Simulation summary

## BaSr2Si3O9 in No. 2
DFT-r2SCAN results
rms vibrational amplitude of Ba in the a direction at 298 K: 0.113 Å
√⟨u_b²⟩ of Ba at 298 K: 0.129 Å
rms displacement of Ba along c at 298 K: 0.083 Å
rms vibrational amplitude of Sr in the a direction at 298 K: 0.090 Å
√⟨u_b²⟩ of Sr at 298 K: 0.091 Å
rms displacement of Sr along c at 298 K: 0.087 Å

## Nb3O7F in Cmmm
DFT-r2SCAN results
effective mass of electrons: 0.51 m_e